Compound  Space group  Theory  Result
CsLiHgCl4  No. 82  HSEsol  unit cell volume (14 atoms) 465.2 Å³
BaCu2Sb2  No. 129  HSE06 hybrid DFT  unit cell volume (Z = 2) 237.9 Å³
TiIrRhAl6  No. 99  GGA-PBEsol  unit cell volume 156.8 Å³; number of atoms in the cell 9
rock-salt TaC  Fm-3m  optB88-vdW  unit cell volume 89.25 Å³; number of formula units Z 4; volume per atom 11.16 Å³
Hf7Fe3B2C6  No. 191  GGA-PBE  unit cell volume 205.4 Å³; number of atoms in the cell 18; volume per atom 11.41 Å³
GdPd2Ga3  No. 191  r2SCAN meta-GGA  unit cell volume (6 atoms) 104.8 Å³
Ba8Sb3AsH4  No. 107  GGA-PBEsol  unit cell volume 956.0 Å³; number of atoms in the cell 32
Hg2CdSeTe2  No. 156  GGA-PBEsol  unit cell volume 194.1 Å³; number of formula units Z 1
GdAg2  No. 139  r2SCAN meta-GGA  unit cell volume 130.6 Å³; number of atoms in the cell 6
Mn2Pt4Zn3  C2/m  r2SCAN meta-GGA  unit cell volume (Z = 2) 260.1 Å³
KNbS2  No. 187  WC  unit cell volume 78.30 Å³; number of formula units Z 1
TiRhCoGa  No. 216  PET-OMat-S (machine-learned potential)  unit cell volume (Z = 4) 216.6 Å³; volume per atom 13.54 Å³
Ag2Se  No. 227  r2SCAN meta-GGA  unit cell volume (Z = 8) 1463 Å³
BaSrIn  No. 12  r2SCAN meta-GGA  unit cell volume 576.0 Å³; number of atoms in the cell 12
Zn3CdSSeTe2  Cm  r2SCAN meta-GGA  unit cell volume 418.2 Å³; number of formula units Z 2
Ni6AgAl2  No. 69  GGA-PBEsol  unit cell volume 418.6 Å³; number of atoms in the cell 36